{"compound": "Mn4FeGe", "space_group": "#8", "method": "DFT-r2SCAN", "D_calc [g/cm³]": 7.24, "energy above the convex hull of competing phases [meV/atom]": 86, "E_coh [eV per atom]": 3.60, "electronic DOS g(EF) [per eV per atom]": 0.55}
{"compound": "Ba2FeF6", "space_group": "#139", "method": "DFT-r2SCAN", "D_calc [g/cm³]": 5.385, "mean distance to the closest neighbouring atom [angstrom]": 2.271, "cell parameter a [angstrom]": 4.215, "length of lattice vector c [angstrom]": 15.43, "average of the 6 shortest interatomic distances from the Fe site [angstrom]": 2.049}
{"compound": "Cu7Ge", "space_group": "#187", "method": "DFT-r2SCAN", "D_calc [g/cm³]": 9.06, "energy above the convex hull of competing phases [meV/atom]": 5, "E_coh [eV per atom]": 3.89, "electronic DOS g(EF) [per eV per atom]": 0.28}
{"compound": "HfCo7", "space_group": "#123", "method": "DFT-r2SCAN", "D_calc [g/cm³]": 10.38, "energy above the convex hull of competing phases [meV/atom]": 83, "E_coh [eV per atom]": 4.96, "electronic DOS g(EF) [per eV per atom]": 0.51}
{"compound": "UO2Cl2·H2O", "space_group": "#11", "method": "r²SCAN+rVV10", "D_calc [g/cm³]": 4.44, "energy above the convex hull of competing phases [meV/atom]": 6, "E_coh [eV per atom]": 4.78}
{"compound": "CuPt2S4", "space_group": "#10", "method": "DFT-r2SCAN", "D_calc [g/cm³]": 7.71, "energy above the convex hull of competing phases [meV/atom]": -8, "E_coh [eV per atom]": 4.31}
{"compound": "Ti3VC4", "space_group": "#166", "method": "DFT-r2SCAN", "D_calc [g/cm³]": 5.14, "energy above the convex hull of competing phases [meV/atom]": 12, "E_coh [eV per atom]": 7.02, "electronic DOS g(EF) [per eV per atom]": 0.29}
{"compound": "Gd2CdO4", "space_group": "#227", "method": "DFT-r2SCAN", "D_calc [g/cm³]": 7.24, "energy above the convex hull of competing phases [meV/atom]": 111, "E_coh [eV per atom]": 5.83}
{"compound": "In2SnSe4", "space_group": "#111", "method": "r²SCAN+rVV10", "remark": "elastically unstable", "D_calc [g/cm³]": 4.86}
{"compound": "non-crystalline AlBaON (27.7 at.% Al, 17.7 at.% Ba, 45.3 at.% O and 9.3 at.% N)", "method": "r²SCAN+rVV10", "remark": "a learned potential made the glass", "material density [g/cm³]": 4.27}
{"compound": "non-crystalline silicon aluminum oxide (Si0.85Al0.15O1.925)", "method": "a learned potential", "mass density ρm [g/cm³]": 2.246, "atomic number density [atoms/nm³]": 67.368, "mean cationic coordination number": 4.010}
{"compound": "Hg2TeS", "space_group": "#160", "method": "r²SCAN+rVV10", "D_calc [g/cm³]": 7.75}
{"compound": "NdSc4BiSb4", "space_group": "#87", "method": "DFT-r2SCAN", "D_calc [g/cm³]": 6.19, "energy above the convex hull of competing phases [meV/atom]": 48, "electronic DOS g(EF) [per eV per atom]": 0.14}
{"compound": "K3Nb(O2)4", "space_group": "I-42m", "method": "DFT-r2SCAN", "D_calc [g/cm³]": 3.12, "energy above the convex hull of competing phases [meV/atom]": 96, "E_coh [eV per atom]": 4.18}
{"compound": "BiIr2O7", "space_group": "#13", "method": "r²SCAN+rVV10", "D_calc [g/cm³]": 10.27, "energy above the convex hull of competing phases [meV/atom]": 42, "E_coh [eV per atom]": 4.69, "electronic DOS g(EF) [per eV per atom]": 0.52}
{"compound": "In3AlP2", "space_group": "Ibam", "method": "DFT-r2SCAN", "D_calc [g/cm³]": 5.037, "mean distance to the closest neighbouring atom [angstrom]": 2.552, "cell parameter a [angstrom]": 6.711, "cell parameter along the b axis [angstrom]": 11.77, "length of lattice vector c [angstrom]": 7.238, "d_avg (In site to first-shell neighbours) [angstrom]": 3.173}